First-principles data

r2SCAN meta-GGA predicts that KYMo2O8 in Pbcn has an electron effective mass m* of 3.90 mₑ.